Computed values

Formula  Space group  Method  Result
C$_{14}$H$_{18}$Br$_{2}$I$_{2}$N$_{2}$  P-1, No. 2  r2SCAN+rVV10  electron occupation of the 5p subshell per iodine atom 4.7; VBM-referenced center of mass of the occupied I 5p partial DOS -1.40 eV; electron occupation of the 4p subshell per bromine atom 5.4; VBM-referenced center of mass of the occupied Br 4p partial DOS -1.17 eV
P$_{2}$S$_{3}$Sc$_{6}$Zn  C2/m, No. 12  DFT-r2SCAN  electron occupation of the 3d subshell per scandium atom 2.0; DOS-weighted average of E − E$_{F}$ over occupied Sc 3d states -2.89 eV; electron occupation of the 3d subshell per zinc atom 9.9; DOS-weighted average of E − E$_{F}$ over occupied Zn 3d states -7.43 eV; electron occupation of the 3p subshell per phosphorus atom 4.1; DOS-weighted average of E − E$_{F}$ over occupied P 3p states -3.40 eV
I$_{2}$PPa$_{2}$  P-3m1, No. 164  r2SCAN+rVV10  electron occupation of the 6d subshell per protactinium atom 3.0; electron occupation of the 5f subshell per protactinium atom 1.7; DOS-weighted average of E − E$_{F}$ over occupied Pa 5f states -1.15 eV; electron occupation of the 3p subshell per phosphorus atom 3.1; DOS-weighted average of E − E$_{F}$ over occupied P 3p states -3.55 eV; electron occupation of the 5p subshell per iodine atom 5.0
AsPd$_{2}$Pt  Cmcm, No. 63  DFT-r2SCAN  electron occupation of the 4d subshell per palladium atom 9.2; DOS-weighted average of E − E$_{F}$ over occupied Pd 4d states -3.06 eV; electron occupation of the 5d subshell per platinum atom 9.0; DOS-weighted average of E − E$_{F}$ over occupied Pt 5d states -3.22 eV; electron occupation of the 4s subshell per arsenic atom 1.6; DOS-weighted average of E − E$_{F}$ over occupied As 4s states -12.57 eV
InMg$_{2}$Pd$_{4}$Sn  R-3m, No. 166  DFT-r2SCAN  electron occupation of the 4d subshell per palladium atom 9.5; DOS-weighted average of E − E$_{F}$ over occupied Pd 4d states -3.31 eV; electron occupation of the 5s subshell per indium atom 1.2; DOS-weighted average of E − E$_{F}$ over occupied In 5s states -6.48 eV; electron occupation of the 5p subshell per indium atom 2.6; DOS-weighted average of E − E$_{F}$ over occupied In 5p states -3.32 eV
AgB$_{3}$Ir$_{4}$  Pmmm, No. 47  DFT-r2SCAN  electron occupation of the 5d subshell per iridium atom 7.9; DOS-weighted average of E − E$_{F}$ over occupied Ir 5d states -3.71 eV; electron occupation of the 4d subshell per silver atom 9.8; DOS-weighted average of E − E$_{F}$ over occupied Ag 4d states -4.41 eV; electron occupation of the 2p subshell per boron atom 2.5; DOS-weighted average of E − E$_{F}$ over occupied B 2p states -5.26 eV
F$_{5}$O$_{7}$V$_{6}$  P1, No. 1  r2SCAN+U  electron occupation of the 3d subshell per vanadium atom 3.0; VBM-referenced center of mass of the occupied V 3d partial DOS -2.74 eV; electron occupation of the 2p subshell per oxygen atom 5.0; VBM-referenced center of mass of the occupied O 2p partial DOS -4.25 eV; electron occupation of the 2p subshell per fluorine atom 5.6; VBM-referenced center of mass of the occupied F 2p partial DOS -6.86 eV
C$_{9}$H$_{4}$Ag$_{2}$N$_{2}$O$_{3}$  C2/c, No. 15  r2SCAN+rVV10  electron occupation of the 4d subshell per silver atom 9.8; VBM-referenced center of mass of the occupied Ag 4d partial DOS -2.73 eV; electron occupation of the 2p subshell per carbon atom 2.7; VBM-referenced center of mass of the occupied C 2p partial DOS -5.09 eV; electron occupation of the 2p subshell per oxygen atom 4.5; VBM-referenced center of mass of the occupied O 2p partial DOS -3.74 eV
CeAl2AmO6  Imm2  r2SCAN+U  electron occupation of the 6d subshell per americium atom 1.1; DOS-weighted average of E − E$_{F}$ over occupied Am 6d states -4.91 eV; electron occupation of the 5f subshell per americium atom 6.3; DOS-weighted average of E − E$_{F}$ over occupied Am 5f states -1.01 eV; electron occupation of the 2p subshell per oxygen atom 5.0; DOS-weighted average of E − E$_{F}$ over occupied O 2p states -4.44 eV
In$_{4}$PdSr  Cmcm, No. 63  DFT-r2SCAN  electron occupation of the 4d subshell per palladium atom 9.3; DOS-weighted average of E − E$_{F}$ over occupied Pd 4d states -3.32 eV; electron occupation of the 5s subshell per indium atom 1.2; DOS-weighted average of E − E$_{F}$ over occupied In 5s states -5.33 eV; electron occupation of the 5p subshell per indium atom 2.1; DOS-weighted average of E − E$_{F}$ over occupied In 5p states -2.76 eV
CuNi$_{3}$Sn$_{4}$Y$_{2}$  P-4m2, No. 115  DFT-r2SCAN  electron occupation of the 5s subshell per tin atom 1.4; DOS-weighted average of E − E$_{F}$ over occupied Sn 5s states -8.03 eV; electron occupation of the 5p subshell per tin atom 3.1; DOS-weighted average of E − E$_{F}$ over occupied Sn 5p states -3.28 eV
Eu$_{3}$P$_{4}$Pd$_{2}$  C2/m, No. 12  DFT-r2SCAN  electron occupation of the 5d subshell per europium atom 1.7; electron occupation of the 4f subshell per europium atom 6.8; DOS-weighted average of E − E$_{F}$ over occupied Eu 4f states -0.30 eV; electron occupation of the 4d subshell per palladium atom 9.2; DOS-weighted average of E − E$_{F}$ over occupied Pd 4d states -3.48 eV; electron occupation of the 3p subshell per phosphorus atom 3.6
Au$_{3}$YZn$_{2}$  P6$_{3}$/mmc, No. 194  DFT-r2SCAN  electron occupation of the 4d subshell per yttrium atom 2.3; DOS-weighted average of E − E$_{F}$ over occupied Y 4d states -2.88 eV; electron occupation of the 5d subshell per gold atom 9.7; DOS-weighted average of E − E$_{F}$ over occupied Au 5d states -5.06 eV; electron occupation of the 3d subshell per zinc atom 10; DOS-weighted average of E − E$_{F}$ over occupied Zn 3d states -7.68 eV
Ir$_{3}$Rh$_{3}$V$_{2}$  Pmmm, No. 47  DFT-r2SCAN  electron occupation of the 3d subshell per vanadium atom 3.8; DOS-weighted average of E − E$_{F}$ over occupied V 3d states -2.61 eV; electron occupation of the 4d subshell per rhodium atom 8.2; DOS-weighted average of E − E$_{F}$ over occupied Rh 4d states -3.36 eV; electron occupation of the 5d subshell per iridium atom 7.9; DOS-weighted average of E − E$_{F}$ over occupied Ir 5d states -3.66 eV
BrCu$_{2}$I$_{2}$Rb  P2$_{1}$/m, No. 11  r2SCAN+rVV10  electron occupation of the 4p subshell per rubidium atom 6.0; VBM-referenced center of mass of the occupied Rb 4p partial DOS -11.08 eV; electron occupation of the 3d subshell per copper atom 9.9; VBM-referenced center of mass of the occupied Cu 3d partial DOS -1.46 eV; electron occupation of the 5p subshell per iodine atom 5.5; VBM-referenced center of mass of the occupied I 5p partial DOS -3.07 eV
LaMg$_{3}$Ni  P2$_{1}$/m, No. 11  DFT-r2SCAN  electron occupation of the 5d subshell per lanthanum atom 2.9; DOS-weighted average of E − E$_{F}$ over occupied La 5d states -1.89 eV; electron occupation of the 4f subshell per lanthanum atom 0.2; DOS-weighted average of E − E$_{F}$ over occupied La 4f states -1.30 eV; electron occupation of the 3d subshell per nickel atom 9.0; DOS-weighted average of E − E$_{F}$ over occupied Ni 3d states -1.77 eV